DFT results

corundum-type Ga<sub>2</sub>O<sub>3</sub>(11−20)/Sn(100) interface; r2SCAN+rVV10 (remark: this method failed a lab check: a work of adhesion's change between two substrates); interfacial work of separation 0.64 J/m²; work of adhesion (capped at twice the metal surface energy) 0.64 J/m²; wetting angle θ 86 deg
Nb6Mn6ZnGaSi4 in P3; r2SCAN; ΔH<sub>f</sub> -0.46 eV/atom
Hg<sub>2</sub>SnGeP<sub>4</sub> in I-4; TPSS; calculated electronic band gap 0.00 eV
HgSbP in P3m1; PET-OMAD-S (machine-learned potential); compression modulus 43 GPa
Sr3Ni3Si7 in Amm2; r2SCAN; 3d orbital population per Ni atom (occupied states) 8.9; DOS-weighted average of E − E<sub>F</sub> over occupied Ni 3d states -2.30 eV; 3p orbital population per Si atom (occupied states) 3.1; DOS-weighted average of E − E<sub>F</sub> over occupied Si 3p states -3.23 eV
Na2Pb3PaSe6 in C2/m; r2SCAN+rVV10; average QTAIM atomic volume of Na 9.7 Å^3; average QTAIM atomic volume of Pb 25.6 Å^3; average QTAIM atomic volume of Pa 21.8 Å^3; average QTAIM atomic volume of Se 35.6 Å^3
Zn<sub>2</sub>InCrS<sub>5</sub> in P3m1; r2SCAN+rVV10; ΔH<sub>f</sub> -0.91 eV/atom
Fr2BeTe2 in Ibam; r2SCAN+rVV10; calculated electronic band gap 2.39 eV